DFT results

## ReMn2B (space group #63)
r2SCAN meta-GGA results
total magnetic moment: 0.00 μB/formula unit

## TbPoF (space group #198)
r2SCAN meta-GGA results
remark: 4f moments left out
magnetic moment: 0.00 μB/formula unit

## SnZrVTe6 (space group #8)
HSE06 hybrid DFT results
remark: another spin order may be lower
net moment per formula unit: 1.67 μB

## Ti2CrIr (space group #123)
r2SCAN meta-GGA results
net magnetic moment: 0.9 μB/formula unit

## Mo8O15N (space group #1)
r2SCAN meta-GGA results
remark: the magnetic order is undecided
total spin moment: 0.66 μB/formula unit

## cubic BaFeO3 (space group #221)
LAK results
magnetic moment: 4.02 μB/formula unit

## Pb7ZnTi8O24 (space group Pm)
B3LYP results
net magnetic moment: 0.00 μB per formula unit

## Rb2O (space group #166)
rev-vdW-DF2 results
magnetic moment per formula unit: 0.00 μB

## MnIr3 (space group Pm-3m)
DFT-LDA results
remark: other calculations of this phase find no net moment
magnetic moment: 1.71 μB per formula unit

## CsNaLu3F11 (space group #187)
DFT (PBE) results
magnetic moment: 0.00 μB/formula unit

## BaMnCl6 (space group #148)
DFT (PBE) results
total magnetic moment: 0.00 μB/formula unit

## Ti4Co9Al3 (space group #123)
r2SCAN meta-GGA results
remark: the magnetic order is undecided
net magnetic moment: 8.81 μB/formula unit

## BaNb4O6 (space group P4/mmm)
r2SCAN meta-GGA results
M_tot per f.u.: 0.00 μ_B

## Ca8Ti7TcO24 (space group #2)
r2SCAN meta-GGA results
magnetic moment: 0.00 μB/formula unit

## Pt2Cu3Sn4Sb2 (space group #164)
r2SCAN meta-GGA results
M_tot per f.u.: 0.00 μ_B

## Zr2Ta2CoIrSi4 (space group #21)
HSE12s results
remark: another spin order may be lower
magnetic moment per formula unit: 3.39 μB